| compound | space group | system | functional | remark | result | lab value |
|---|---|---|---|---|---|---|
| La3SnSi | Cmmm, no. 65 | - | r2SCAN+rVV10 | - | bulk modulus B0 55 GPa | - |
| Ag2GaAlSe4 | I-4, no. 82 | magnesium dopant on a gallium site (Mg_Ga) | r2SCAN+rVV10 with HSE06 band edges | - | trap level Et − Ev (1-/0) 0.06 eV; trap depth Ec − Et (1-/0) 1.82 eV | - |
| Ti2GaC MAX phase | P63/mmc, no. 194 | (11-20) biaxial strain, ε = +1.5% | r²SCAN | - | out-of-plane strain normal to (11-20) -0.599 % | - |
| SiCl2F3I | Cmce, no. 64 | P = 2 GPa | rVV10 | - | electron effective mass m* 1.20 mₑ | - |
| Pt6Cu2B | Fm-3m, no. 225 | - | r²SCAN | - | volume-normalized absorption cross section of a small nanosphere in water (400–700 nm) 20 μm²/μm³; volume-normalized absorption cross section of a small nanosphere in water (700–1350 nm) 3.9 μm²/μm³ | - |
| Tl2ZnI4 | P21, no. 4 | - | r2SCAN+rVV10 and r2SCAN | - | elastic stiffness C44 7.2 GPa; elastic stiffness C55 9.4 GPa; elastic stiffness C66 4.8 GPa; elastic stiffness C15 -5.2 GPa; elastic stiffness C25 0.2 GPa; elastic stiffness C35 6.3 GPa | - |
| La3MnN | P4/mmm, no. 123 | - | HSE | doubtful | maximum zone-centre phonon frequency ω_max of the modelled cell 334.5 1/cm | - |
| Tl2CaMgBr6 | R-3, no. 148 | - | r2SCAN+rVV10 | - | Tl-site Vzz 6.66 ×10²¹ V/m²; ηQ(Tl) 0.00; Ca-site Vzz 0.73 ×10²¹ V/m²; ηQ(Ca) 0.00; modulus of the calcium nuclear quadrupole coupling e²Qq/h 0.725 MHz; highest nuclear quadrupole resonance frequency of calcium 0.155 MHz | - |
| Cr2P5O16 | P2/c, no. 13 | - | r2SCAN+U | - | mean atoms-in-molecules (AIM) basin volume for Cr 7.1 Å³; mean atoms-in-molecules (AIM) basin volume for P 2.8 Å³; mean atoms-in-molecules (AIM) basin volume for O 15.7 Å³ | - |
| Ba4MnSn3O12 | Im-3m, no. 229 | (211)-oriented surface, terminated by half a plane of O, with Ba2Sn2O2 beneath, from the bulk band edges | r2SCAN+U | - | conduction band minimum below the vacuum level 4.67 eV | - |
| chalcopyrite LiGaTe2 | I-42d | - | an optimally tuned hybrid with spin-orbit coupling | - | theoretical band gap 2.68 eV | band gap 2.31 eV (chalcopyrite) |
| BaAgCdGaPo4 | I-4, no. 82 | - | HSE06+D3 | - | E_form -0.56 eV/atom | - |
| moly disulfide | P-6m2, no. 187 | CB electrons | r2SCAN+SOC | - | highest power factor normalised by the relaxation time at 300 K 24 ×10¹⁰ W/(m K² s); highest power factor normalised by the relaxation time at 600 K 64 ×10¹⁰ W/(m K² s); highest power factor normalised by the relaxation time at 900 K 94 ×10¹⁰ W/(m K² s) | - |
| NaAg2TeCl8 | P2/m, no. 10 | - | HSE | - | theoretical smallest valence-to-conduction band separation at the same k-point 0.36 eV | - |
| tetragonal In(101) deposited on monoclinic Nb2O5(100) | - | - | r2SCAN+rVV10 | this method failed a lab check: work of separation | work of separation W_sep 0.55 J m-2 | - |
| BaGa2Ge2O8 | P21/c, no. 14 | aluminum dopant on a germanium site (Al_Ge), 4e site (0.06, 0.08, 0.74) | r2SCAN with HSE06 band edges | further charges may be stable | zero-phonon line for electron capture in charge state 0 3.19 eV; relaxation energy E_rel (electron capture, initial charge 0) 1.27 eV; mean phonon energy of the q → q − 1 electron-capture transition with q = 0 59 meV; lower limit of the Huang-Rhys parameter for electron capture at q = 0 21.5; classical nonradiative multiphonon (NMP) barrier for electron capture in charge state 0 0.73 eV; emission maximum assuming radiative electron capture by a center of charge 0 1.92 eV | - |